Simulation summary

Crystal	Space group	Functional	Result
tetragonal V₄FeRu₅	P4/mmm	r2SCAN	energy above the ground-state hull 8 meV atom⁻¹; cohesive energy of the solid 5.76 eV atom⁻¹; DOS at the Fermi level 0.89 per eV per atom; bare Sommerfeld coefficient 21.1 mJ/(mol K²); calculated density 9.50 g/cm^3
orthorhombic La₅As₄Se	Immm	r²SCAN+rVV10	energy above the ground-state hull 4 meV atom⁻¹; cohesive energy of the solid 5.57 eV atom⁻¹; DOS at the Fermi level 0.23 per eV per atom; bare Sommerfeld coefficient 5.5 mJ/(mol K²); calculated density 6.11 g/cm^3
La2Ru3Ga5	Ibam	r2SCAN	energy above the ground-state hull 33 meV atom⁻¹; cohesive energy of the solid 4.64 eV atom⁻¹; DOS at the Fermi level 0.57 per eV per atom; bare Sommerfeld coefficient 13.3 mJ/(mol K²); calculated density 8.16 g/cm^3
hexagonal Ti₂PdAuAl₂	P6̄m2	r2SCAN	energy above the ground-state hull 33 meV atom⁻¹; cohesive energy of the solid 4.63 eV atom⁻¹; DOS at the Fermi level 0.44 per eV per atom; bare Sommerfeld coefficient 6.18 mJ/(mol K²); calculated density 7.87 g/cm^3; formation energy with SOC -0.638 eV atom⁻¹
cubic Sr₄CrNb₃O₁₂	Im3̄m	r²SCAN+U	energy above the ground-state hull 27 meV atom⁻¹; DOS at the Fermi level 0.19 per eV per atom; bare Sommerfeld coefficient 8.8 mJ/(mol K²); calculated density 5.68 g/cm^3
cubic TiVWMn	F4̄3m	r2SCAN	energy above the ground-state hull 126 meV atom⁻¹; cohesive energy of the solid 5.15 eV atom⁻¹; DOS at the Fermi level 0.67 per eV per atom; bare Sommerfeld coefficient 6.32 mJ/(mol K²); calculated density 10.02 g/cm^3; formation energy with SOC -0.006 eV atom⁻¹
tetragonal Sc₂TiAuN	P4/mmm	r2SCAN	energy above the ground-state hull 42 meV atom⁻¹; cohesive energy of the solid 5.42 eV atom⁻¹; DOS at the Fermi level 0.55 per eV per atom; bare Sommerfeld coefficient 6.45 mJ/(mol K²); calculated density 7.34 g/cm^3; formation energy with SOC -1.255 eV atom⁻¹
tetragonal HfMnRh₆	P4/mmm	r2SCAN	energy above the ground-state hull 19 meV atom⁻¹; cohesive energy of the solid 5.76 eV atom⁻¹; DOS at the Fermi level 0.88 per eV per atom; bare Sommerfeld coefficient 16.56 mJ/(mol K²); calculated density 12.24 g/cm^3; formation energy with SOC -0.483 eV atom⁻¹
orthorhombic EuOsRhB₂	F222	r2SCAN	energy above the ground-state hull 0.0 meV atom⁻¹; cohesive energy of the solid 6.20 eV atom⁻¹; DOS at the Fermi level 0.74 per eV per atom; bare Sommerfeld coefficient 8.70 mJ/(mol K²); calculated density 10.35 g/cm^3; formation energy with SOC -0.572 eV atom⁻¹
FeIr2Pt	I-4m2	r2SCAN	energy above the ground-state hull 73 meV atom⁻¹; cohesive energy of the solid 6.26 eV atom⁻¹; DOS at the Fermi level 0.62 per eV per atom; bare Sommerfeld coefficient 5.88 mJ/(mol K²); calculated density 18.75 g/cm^3; formation energy with SOC -0.107 eV atom⁻¹
orthorhombic Sc₅WRu₆	Cmmm	r2SCAN	energy above the ground-state hull 0.0 meV atom⁻¹; cohesive energy of the solid 6.05 eV atom⁻¹; DOS at the Fermi level 0.42 per eV per atom; bare Sommerfeld coefficient 12.0 mJ/(mol K²); calculated density 8.79 g/cm^3; formation energy with SOC -0.559 eV atom⁻¹
HfZr2Fe9	R-3m	r2SCAN	energy above the ground-state hull 39 meV atom⁻¹; cohesive energy of the solid 5.11 eV atom⁻¹; DOS at the Fermi level 0.40 per eV per atom; bare Sommerfeld coefficient 11.4 mJ/(mol K²); calculated density 8.44 g/cm^3; formation energy with SOC -0.132 eV atom⁻¹